Br<sub>6</sub>CaPb<sub>2</sub> (space group R-3m) was studied in r2SCAN+rVV10, where its m<sub>h</sub>* (ab plane) equals 2.4 m0 and its hole effective mass along c equals 3.6 m0.
Within r2SCAN + SOC, conduction-band electrons in dysprosium oxide (Dy<sub>2</sub>O<sub>3</sub>) (space group Ia-3) is found to have a S (900 K, doping 1e+18 cm⁻³) of -548 uV/K, a S (900 K, doping 1e+19 cm⁻³) of -352 uV/K, a S (900 K, doping 1e+20 cm⁻³) of -168 uV/K and a S (900 K, doping 1e+21 cm⁻³) of -41 uV/K.